According to PBE0, NaV2O5 (Pmmn) (remark: other calculations of this phase find no net moment) has a net magnetic moment of 1.00 μB per formula unit.